At the an independent-particle absorption spectrum (r²SCAN, shifted to HSE06's gap) level, tetragonal NbBO4 in I4_1/amd (gap: HSE06, wavelength: 400, thickness: 500) shows a calculated height of the onset of absorption above the band gap of 0.21 eV, a refractive index at 400 nm of 2.39 and a birefringence at 400 nm of 0.053.